First-principles data

Compound, Space group, Theory, Result
FePd2Ni5, I4/mmm, EAM (force field), cell volume V (16 atoms) 193.9 Å³; volume per atom 12.12 Å³
PbSi4C, "Imm2, No. 44", vdW-DF3-opt1, unit cell volume (Z = 2) 233.0 Å³